Formula	Symmetry	Functional	Remark	Relative energy vs. C2 ordering [meV/atom]
Zn₂Cd₂S₂SeTe	Fmm2	LAK	doubtful: it includes the strain energy of another functional's geometry	9.424